Calculated properties

Crystal, Symmetry, Method, Unit cell volume [Å³], Number of atoms in the cell
NaInSe2, C2/m, PET-OMAD-S (machine-learned potential), 190.6, 8